Simulation summary

r²SCAN predicts that Sn2Pb2CGe3 (space group Pmm2) has a bulk modulus K of 56 GPa. r²SCAN predicts that PtTl2F6 (platinum thallium fluoride) (space group P-3m1) has an electron band mass of 2.19 m₀. r²SCAN predicts that C14 MoBe2 (space group P63/mmc) has a real part of the dielectric function at 633 nm of -1.8 and an imaginary part of the dielectric function at 633 nm of 31. r2SCAN+U predicts that Ra2MnNbO6 (radium manganese niobium oxide) (space group I4/mmm) has a Weiss constant θ of -44 K. HSE06+BSE predicts that TlPbGeO3F (space group P-6m2) (at 10 GPa) has a BSE refractive index at 589 nm of 2.482. r²SCAN predicts that the (010) surface plane of CaAu intermetallic (space group Cmcm) (outermost layer Ca, subsurface Au) has a surface energy γ of 0.62 J/m2. r2SCAN+rVV10 gives Sn5Te7 (tin telluride) (space group C2/m) (remark: metallic, and in good metals electrons carry most of the heat) a B/G of 2.35, a longitudinal wave speed c_L of 2.78 km/s, a shear wave velocity of 1.45 km/s, a mean sound speed of 1.62 km/s, a Debye temperature T_D of 151 K and a minimal lattice thermal conductivity (k_min) of 0.31 W/(m·K). SevenNet-0+D3(BJ) (machine-learned potential) predicts that LaNbSe4 (lanthanum niobium selenide) (space group P2/c) has a formation energy of -1.19 eV atom⁻¹. r²SCAN predicts that ZrMoGa3 (space group Cm) has a crystallographic density D_x of 7.81 g/cm3, an energy above the lowest-energy combination of other phases of 78 meV/atom, a cohesive energy of 4.35 eV atom⁻¹ and a total density of states (TDOS) at E_F of 0.34 per eV per atom. r2SCAN+rVV10 predicts that Fm-3m SrTe (100)/P63mc MgTe (10-10) has a separation work of 0.43 J/m2, a minimum interfacial distance of 2.88 Å and an interface dipole of -1.40 eV. PBEsol+DMFT gives L10 CoPt (space group P4/mmm) (+1% uniaxial strain along [001], other dimensions held) a largest long-lived d-shell local moment in the paramagnetic state of 1.288 Bohr magnetons, a largest instantaneous d-shell magnetic moment of 1.806 Bohr magnetons and a QP mass enhancement of 2.900. r²SCAN gives Sr2Ni2In intermetallic (space group Immm) an unscreened Drude plasma energy of 3.51 eV, a smallest principal Drude plasma energy ħω_p of 2.05 eV, a lowest plasmon frequency of 10.89 eV, a quasi-static Q_LSPR (−ε_1/ε_2) at 633 nm of 0.28, an opaque-surface solar absorptance α_sol of 42 % and a visible light transmittance of a 10 nm film of 32 %.